First-principles data

crystal & space group & functional & remark & result \\
\hline
Cu3Au-type ScPt$_{3}$ & - & r2SCAN & - & vibrational entropy (50 K) 15.2 J/(mol K); vibrational entropy (100 K) 51.6 J/(mol K); vibrational entropy (200 K) 107.6 J/(mol K); vibrational entropy (298 K) 144.8 J/(mol K); vibrational entropy (600 K) 212.8 J/(mol K); vibrational entropy (1000 K) 263.6 J/(mol K) \\
MgCoGa$_{5}$ & P4/mmm & r2SCAN & - & energy above hull 68 meV/atom; cohesive energy 3.05 eV/atom; states at Fermi level 0.39 per eV per atom; unenhanced Sommerfeld coefficient 6.51 mJ/(mol K²); density 6.41 g/cm³ \\
non-crystalline SiMgO$_{x}$ (Si:Mg = 69:31) & - & r2SCAN+rVV10 & a learned potential made the glass & vibrational entropy at 300 K 1.77 k_B per atom; zero-point energy 96.9 meV/atom \\
MgVPt14 & P4/mmm & r2SCAN & - & energy above hull 28 meV/atom; cohesive energy 5.68 eV/atom; states at Fermi level 1.09 per eV per atom; unenhanced Sommerfeld coefficient 41.3 mJ/(mol K²); density 19.31 g/cm³; formation energy with spin-orbit coupling -0.292 eV/atom \\